formula & symmetry & functional & result \\
\hline
HfZrN & P3m1 & r²SCAN & states at Fermi level with spin-orbit coupling 0.83 per eV per atom; cohesive energy with spin-orbit coupling 6.82 eV/atom \\
BaCaAg2Bi2 & P-3m1 & r2SCAN+rVV10 & field gradient Vzz (Ba) 0.35 ×10²¹ V/m²; field gradient's asymmetry (Ba) 0.00; quadrupole coupling size (Ba) 2.00 MHz; highest NQR line (Ba) 0.999 MHz; field gradient Vzz (Ca) 0.47 ×10²¹ V/m²; field gradient's asymmetry (Ca) 0.00 \\